DFT results

Within DFT (r2SCAN), Ti4NiAl8 [Cmmm, #65] is found to have a ρ of 3.82 g/cc, an energy relative to competing phases of 48 meV/atom, an atomisation energy per atom of 4.47 eV per atom and a DOS at the Fermi level of 0.49 per eV per atom.

Within hybrid DFT (HSE06), Si2O3Br2 [P-4] is found to have a calculated min. direct gap of 6.28 eV.

Within DFT (PBEsol), cubic BAs (+2.4% equibiaxial strain in (001), other strain components zero) is found to have a ⟨dNN⟩ of 2.103 Å, a minimum first-shell distance around B of 2.103 Å and a d_max from B to its first coordination shell of 2.103 Å.

Within DFT (PBEsol), Mg3PbSe4 [Pm-3m, #221] is found to have a ρ of 5.414 g/cc, a ⟨dNN⟩ of 2.838 Å, a unit-cell parameter a of 5.675 Å, a mean Pb–neighbor distance (6 nearest neighbors) of 2.838 Å and a mean Mg–neighbor distance (6 nearest neighbors) of 2.838 Å.